AlSbSiO6 (P42nm) was studied in r²SCAN, where its unit cell volume (18 atoms) equals 167.9 Å³.
Within PBE, χ-Co$_{3}$W is found to have a unit cell volume of 92.58 Å³, a number of atoms in the cell of 8 and a volume per atom of 11.57 Å³.
Within optPBE-vdW, Hf3Zr3PtCu (R3) is found to have a unit cell volume (hexagonal axes) of 482.3 Å³ and a number of formula units Z of 3.
Within HSE06+D3, BrSe$_{2}$Tl$_{5}$ (I4/mcm) is found to have a unit cell volume of 927.4 Å³ and a number of formula units Z of 4.
Within r2SCAN+rVV10, C$_{3}$N$_{6}$Tm$_{2}$ (C2/m) is found to have a unit cell volume (Z = 2) of 264.0 Å³.
Within r²SCAN, Al$_{2}$GaO$_{10}$Sc$_{3}$Zn (C2/c) is found to have a unit cell volume of 1461 Å³ and a number of formula units Z of 8.
Within r2SCAN+rVV10, CSc$_{2}$Sn (P6$_{3}$/mmc) is found to have a unit cell volume of 144.6 Å³ and a number of formula units Z of 2.
Within rigid-ion Morse (force field), reidite (O$_{4}$SiZr) (I4$_{1}$/a) is found to have a unit cell volume (24 atoms) of 238.5 Å³ and a volume per atom of 9.936 Å³.
Lu$_{2}$NbO$_{8}$Ta (P2) was studied in MACE-MPA-0 (machine-learned potential), where its unit cell volume equals 151.9 Å³ and its number of formula units Z equals 1.
Within r²SCAN, Cu2PtRuO5 (P2/m) is found to have a unit cell volume of 404.6 Å³, a number of atoms in the cell of 36 and a volume per atom of 11.24 Å³.
SrAg2PbGe (C2) was studied in r²SCAN, where its unit cell volume equals 244.2 Å³, its number of formula units Z equals 2 and its volume per atom equals 24.42 Å³.
Within HSE06, Co$_{4}$Ge$_{4}$Nb$_{3}$ (Immm) is found to have a unit cell volume (Z = 2) of 298.3 Å³.